DFT results

crystal; space group; case; functional; computed band gap [eV]; experiment
rhombohedral antimony triselenide; -; -; HSE06; 0.32; Sb2Se3 (orthorhombic, Pnma): band gap 1.2 eV (0 K, approximate)
Cs2SiP2; Ibam; -; HSE06; 2.03; -
SrTeO3 (strontium tellurite); C2/m; -; HSE06; 4.14; -
TaAu6Al; P4/mmm; -; AM05; 0.00; -
FeRh2IrO8; Cmmm; -; HSE06; 0.00; -
TiMoPtNi; Pmmm; with the lattice vectors of VMoPtNi; LDA; 0.00; -
Ag4SF2; P21/m; -; HSE06; 0.71; -
Ti2V2C3; R3m; at a pressure of 6 GPa; PBEsol; 0.00; -
La3B2C2N2; C2/m; +1% biaxial strain in the (100) plane; HSE06; 0.00; -
ordered In0.5Al0.5Au; P4/mmm; -; r²SCAN+SOC; 0.00; -
C28H16N2; C2/c; at a pressure of 6 GPa; RS-DDH; 2.38; -
CuGaAl4; I41/amd; -; r²SCAN; 0.00; -
Ba4AsI5; C2/m; -; HSE06; 2.27; -
ordered Ga0.25Al0.75Sb; P-43m; -; G0W0 with spin-orbit coupling; 1.08; -
Ti4Pt4Pb3Si; Amm2; with the lattice vectors of Ti4Pt4Ge3Si; HSE06; 1.08; -
tetragonal silicon disulfide; -; +1% axial strain along [100] at fixed cross-section; GLLB-SC; 5.40; -